First-principles data

* Ba3Ag2Te4 in C2/m, free holes: HSE06 + spin-orbit coupling (S²σ/τ)_max at T = 300 K subject to abs(S) ≥ 100 μV/K 5.6 ×10¹⁰ W/(m K² s)
* YPS in Pnma, free holes: r2SCAN + spin-orbit coupling (remark: The undoped crystal's own electrons and holes change the coefficient by 10 μV/K or more up to 10¹⁹ per cm³ at 600 K and up to 10²⁰ at 900 K, and the second set's often at heavier doping and lower temperature too. Those values, of which some even have their sign reversed, hang on the gap, and on giving electrons and holes the same relaxation time. r2SCAN usually makes a gap too narrow. HSE06 gives these bands a gap of 0.89 eV) peak τ-scaled power factor σS²/τ at 300 K 11 ×10¹⁰ W/(m K² s), peak τ-scaled power factor σS²/τ at 600 K 24 ×10¹⁰ W/(m K² s), peak τ-scaled power factor σS²/τ at 900 K 33 ×10¹⁰ W/(m K² s)
* TeSO5 in P-1, free carriers (electrons): r2SCAN + spin-orbit coupling (remark: The electrons are so heavy that they may hop rather than move in bands, which the calculation assumes) peak τ-scaled power factor σS²/τ at 300 K 3.6 ×10¹⁰ W/(m K² s), peak τ-scaled power factor σS²/τ at 600 K 3.3 ×10¹⁰ W/(m K² s), peak τ-scaled power factor σS²/τ at 900 K 3.0 ×10¹⁰ W/(m K² s)
* Na2S5 in Pnma, electrons: HSE06 + spin-orbit coupling peak τ-scaled power factor σS²/τ at 300 K 15 ×10¹⁰ W/(m K² s), peak τ-scaled power factor σS²/τ at 600 K 28 ×10¹⁰ W/(m K² s), peak τ-scaled power factor σS²/τ at 900 K 32 ×10¹⁰ W/(m K² s)
* ZnAl4As4Se in R3m, electrons: HSE06 + spin-orbit coupling peak τ-scaled power factor σS²/τ at 300 K 8.9 ×10¹⁰ W/(m K² s), peak τ-scaled power factor σS²/τ at 600 K 22 ×10¹⁰ W/(m K² s), peak τ-scaled power factor σS²/τ at 900 K 36 ×10¹⁰ W/(m K² s)
* BaGeN2 in Cmce, free holes: r2SCAN + spin-orbit coupling peak τ-scaled power factor σS²/τ at 300 K 8.6 ×10¹⁰ W/(m K² s), peak τ-scaled power factor σS²/τ at 600 K 32 ×10¹⁰ W/(m K² s), peak τ-scaled power factor σS²/τ at 900 K 50 ×10¹⁰ W/(m K² s)
* LuAgSi in P-62m, free carriers (electrons): r2SCAN + spin-orbit coupling (remark: The undoped crystal's own electrons and holes change the coefficient by 10 μV/K or more up to 10²⁰ per cm³ at 300 K, up to 10²¹ at 600 K and up to 10²¹ at 900 K, and the second set's often at heavier doping and lower temperature too. Those values hang on the overlap, and on giving electrons and holes the same relaxation time. r2SCAN can close a real gap. HSE06 gives these bands no gap) peak τ-scaled power factor σS²/τ at 300 K 1.0 ×10¹⁰ W/(m K² s), peak τ-scaled power factor σS²/τ at 600 K 2.8 ×10¹⁰ W/(m K² s), peak τ-scaled power factor σS²/τ at 900 K 5.0 ×10¹⁰ W/(m K² s)
* Ba2SiN2 in Cmce, free holes: r2SCAN + spin-orbit coupling (remark: The undoped crystal's own electrons and holes change the coefficient by 10 μV/K or more up to 10²⁰ per cm³ at 300 K, up to 10²⁰ at 600 K and up to 10²¹ at 900 K, and the second set's often at heavier doping and lower temperature too. Those values, of which some even have their sign reversed, hang on the overlap, and on giving electrons and holes the same relaxation time. r2SCAN can close a real gap) peak τ-scaled power factor σS²/τ at 300 K 11 ×10¹⁰ W/(m K² s), peak τ-scaled power factor σS²/τ at 600 K 8.8 ×10¹⁰ W/(m K² s), peak τ-scaled power factor σS²/τ at 900 K 6.0 ×10¹⁰ W/(m K² s)
* Ca4SbAsO in I4mm, holes: r2SCAN + spin-orbit coupling peak τ-scaled power factor σS²/τ at 300 K 5.3 ×10¹⁰ W/(m K² s), peak τ-scaled power factor σS²/τ at 600 K 16 ×10¹⁰ W/(m K² s), peak τ-scaled power factor σS²/τ at 900 K 28 ×10¹⁰ W/(m K² s)
* monoclinic SiAs, free carriers (electrons): r2SCAN + spin-orbit coupling (remark: The undoped crystal's own electrons and holes change the coefficient by 10 μV/K or more up to 10¹⁸ per cm³ at 900 K, and the second set's often at heavier doping and lower temperature too. Those values hang on the gap, and on giving electrons and holes the same relaxation time. r2SCAN usually makes a gap too narrow. HSE06 gives these bands a gap of 1.52 eV) peak τ-scaled power factor σS²/τ at 300 K 24 ×10¹⁰ W/(m K² s), peak τ-scaled power factor σS²/τ at 600 K 67 ×10¹⁰ W/(m K² s), peak τ-scaled power factor σS²/τ at 900 K 110 ×10¹⁰ W/(m K² s)
* rhombohedral Bi2Se3 in R-3m, free holes: r2SCAN + spin-orbit coupling (remark: The undoped crystal's own electrons and holes change the coefficient by 10 μV/K or more up to 10¹⁸ per cm³ at 300 K, up to 10¹⁹ at 600 K and up to 10²⁰ at 900 K, and the second set's often at heavier doping and lower temperature too. Those values, of which some even have their sign reversed, hang on the gap, and on giving electrons and holes the same relaxation time. r2SCAN usually makes a gap too narrow. HSE06 gives these bands a gap of 0.09 eV) peak τ-scaled power factor σS²/τ at 300 K 18 ×10¹⁰ W/(m K² s), peak τ-scaled power factor σS²/τ at 600 K 41 ×10¹⁰ W/(m K² s), peak τ-scaled power factor σS²/τ at 900 K 73 ×10¹⁰ W/(m K² s)
* LaNbO4 in P2/c, holes: HSE06 + spin-orbit coupling peak τ-scaled power factor σS²/τ at 300 K 12 ×10¹⁰ W/(m K² s), peak τ-scaled power factor σS²/τ at 600 K 25 ×10¹⁰ W/(m K² s), peak τ-scaled power factor σS²/τ at 900 K 31 ×10¹⁰ W/(m K² s)
* Cu2HgSiTe2Se2 in C2, holes: r2SCAN + spin-orbit coupling (remark: The undoped crystal's own electrons and holes change the coefficient by 10 μV/K or more up to 10¹⁹ per cm³ at 600 K and up to 10²⁰ at 900 K, and the second set's often at heavier doping and lower temperature too. Those values, of which some even have their sign reversed, hang on the gap, and on giving electrons and holes the same relaxation time. r2SCAN usually makes a gap too narrow. HSE06 gives these bands a gap of 0.76 eV) (S²σ/τ)_max at T = 300 K subject to abs(S) ≥ 100 μV/K 4.0 ×10¹⁰ W/(m K² s), (S²σ/τ)_max at T = 600 K subject to abs(S) ≥ 100 μV/K 29 ×10¹⁰ W/(m K² s)
* SiB3 in Imma, holes: r2SCAN + spin-orbit coupling peak τ-scaled power factor σS²/τ at 300 K 14 ×10¹⁰ W/(m K² s), peak τ-scaled power factor σS²/τ at 600 K 38 ×10¹⁰ W/(m K² s), peak τ-scaled power factor σS²/τ at 900 K 56 ×10¹⁰ W/(m K² s)